compound, symmetry, system, method, remark, result, experimental value
CsTcH2F8, P-1, -, DFT-r2SCAN, -, effective density of valence states at 300 K 2e+21 per cm³; distance to the next valence band of its spin 0.04 eV; distance to the valence top of the other spin 2.45 eV, -
TiRhPdSe4, "Cm, monoclinic", -, DFT-r2SCAN, -, colour CIELAB (L*) 74; colour CIELAB (a*) -2; colour CIELAB (b*) 7; colour CIELAB (C*) 7, -
FeCu2GeS4, "I-42m, tetragonal", -, DFT-r2SCAN, -, field gradient Vzz (Cu) -1.10 ×10²¹ V/m²; field gradient's asymmetry (Cu) 0.08; quadrupole coupling size (Cu) 5.83 MHz; highest NQR line (Cu) 2.92 MHz; field gradient Vzz (Fe) -11.1 ×10²¹ V/m²; field gradient's asymmetry (Fe) 0.02, -
Am3Rb2O6, "C2/m, monoclinic", -, DFT-r2SCAN, -, mean Bader charge (Rb) 0.83 e; mean Bader charge (Am) 2.07 e; mean Bader charge (O) -1.31 e, -
IrRhCe2, "P21/m, monoclinic", -, DFT-r2SCAN, -, unscreened plasma energy of free electrons 3.55 eV; least unscreened plasma energy over polarisations 3.26 eV; lowest plasmon 12.56 eV; sunlight absorbed by an opaque piece 42 %; daylight through a 10 nm film 14 %; width of hyperbolic range 0.00 eV, -
hexagonal GaN, -, fluorine–fluorine defect pair (F_i–F_i), DFT-HSE06, the host may rearrange around F_i–F_i(+1); F_i can rearrange into a lower defect, binding energy (positive if they attract) (F_i(0) + F_i(+1) → F_i–F_i(+1)) 3.49 eV, -
SnHfS4, "Pmc21, orthorhombic", "two-dimensional structure, layer number N = 1", rVV10, -, cleavage energy 0.3 J/m2, -
Pt3Ni6Fe4, "I-43m, cubic", -, DFT-r2SCAN, -, shear modulus 63 GPa; Young's modulus 173 GPa, -
Sr6Ga2Bi, Immm, -, DFT-r2SCAN, -, mean Bader charge (Sr) 1.12 e; mean Bader charge (Ga) -2.01 e; mean Bader charge (Bi) -2.14 e, -
KSbSeS, P-1, -, r2SCAN+rVV10 shifted to the HSE06 gap, -, calculated onset above band gap 0.19 eV; onset of direct absorption at 10 per μm 2.71 eV; direct absorption at 589 nm 0.93 per μm; efficiency of an ideal solar cell 0.5 μm thick by direct absorption 18.0 %, -
SnO2, "Pnma, orthorhombic", -, DFT-r2SCAN, -, mean electron effective mass 0.28 m_e, SnO2 (P42/mnm): electron mass = 0.3 m_e (density-of-states)
rhombohedral KPrS2 (10-14)/orthorhombic Rh2S3 (100), -, -, r2SCAN+rVV10, -, work of separation 1.09 J/m²; shortest distance across 2.53 Å; interface dipole -1.51 eV, -
GaAuV4, "Cmmm, orthorhombic", -, DFT-r2SCAN, -, states at the Fermi level per eV per atom of its element (V 3d) 1.16; states at the Fermi level per eV per atom of its element (Au 5d) 0.18; states at the Fermi level per eV per atom of its element (Ga 4s) 0.018; states at the Fermi level per eV per atom of its element (Ga 4p) 0.23, -
RhPtSrO6, "P312, trigonal", -, DFT-r2SCAN, -, hole mass (in the ab plane) 0.73 m_e, -
K3Sr2AmO6, C2/m, -, DFT-r2SCAN, -, formation energy -2.5 eV/atom, -
Pr3Au3Bi4, I-43d, -, r2SCAN+rVV10, 4f levels left out, energy above hull 0.0 meV/atom; density 11.38 g/cm³; formation energy with spin-orbit coupling -0.838 eV/atom, -